formula & symmetry & theory & bulk elastic modulus [GPa] \\
\hline
Ca3ZnAl4O10 & #29 & r²SCAN & 105 \\
ScZr4N5 & #12 & r²SCAN & 253 \\
HfTa2Se4S2 & #6 & r2SCAN+rVV10 & 46 \\
ScHfRuIr & #216 & r²SCAN & 195 \\
VCr4Al & #123 & r²SCAN & 115 \\
Ni2PdIn2 & #156 & MACE-MPA-0 (machine-learned potential) & 102 \\
C14H10BrNS & #2 & r2SCAN+rVV10 & 12 \\
CsK2Bi2Ta3O12 & C2/m & r²SCAN & 46 \\